Computed values

La3Au4Ga2 in C2/m / r²SCAN / calculated Eg^SOC 0.00 eV
HfRuIn5 in P4/mmm / r²SCAN / calculated Eg^SOC 0.00 eV
Ta2Nb3B6 in Cmmm / r²SCAN / calculated Eg^SOC 0.00 eV
CrAsTe4 in P2/m / r2SCAN+rVV10 / calculated Eg^SOC 0.00 eV
CuGa0.625B0.375Se2 in I-42d, random alloy / HSE06 / calculated Eg^SOC 1.77 eV
LaRuIrP2 in I-4m2 / r²SCAN / calculated Eg^SOC 0.00 eV
CaMg2Ag2Sn2 in R-3m / r²SCAN / calculated Eg^SOC 0.00 eV